Computed values

r2SCAN meta-GGA predicts that a Co_i center in monoclinic ordered NiGe0.5Si0.5 in P21/m, #11 (remark: with one Ni atom pushed out of its site) has a ΔV_rel(Co_i) of 12.0 Å3.